Calculated properties

C3 Fe3 Hf2 V4 (#15) by DFT (r2SCAN) → states at Fermi level with spin-orbit coupling 0.55 per eV per atom, cohesive energy with spin-orbit coupling 6.10 eV/atom
Mn6Rh5Au (Immm) by DFT (r2SCAN) → states at Fermi level with spin-orbit coupling 0.47 per eV per atom
Bi1 Cu3 Pd4 (#123) by DFT (r2SCAN) → states at Fermi level with spin-orbit coupling 0.35 per eV per atom
Al2 Co1 Cr1 Pt2 Ti2 (#115) by DFT (r2SCAN) → states at Fermi level with spin-orbit coupling 0.36 per eV per atom, cohesive energy with spin-orbit coupling 5.11 eV/atom
Pt3 Rh3 Zn2 (#47) by DFT (r2SCAN) → states at Fermi level with spin-orbit coupling 0.72 per eV per atom, cohesive energy with spin-orbit coupling 4.53 eV/atom
Ba2 Bi1 Se4 (#55) by r²SCAN+rVV10 → states at Fermi level with spin-orbit coupling 0.65 per eV per atom
NiPdAu (P4/nmm) by DFT (r2SCAN) → states at Fermi level with spin-orbit coupling 0.55 per eV per atom
Mg5Pd4Pt (P4/mmm) by DFT (r2SCAN) → states at Fermi level with spin-orbit coupling 0.33 per eV per atom
Sb4 Sn5 Te1 (#71) by r²SCAN+rVV10 → states at Fermi level with spin-orbit coupling 0.39 per eV per atom
Au3 Ca4 (#166) by DFT (r2SCAN) → states at Fermi level with spin-orbit coupling 0.73 per eV per atom
Ga1 Ir1 Mo1 (#107) by DFT (r2SCAN) → states at Fermi level with spin-orbit coupling 0.63 per eV per atom
Pt5 Si2 Y2 (#123) by DFT (r2SCAN) → states at Fermi level with spin-orbit coupling 0.42 per eV per atom, cohesive energy with spin-orbit coupling 5.93 eV/atom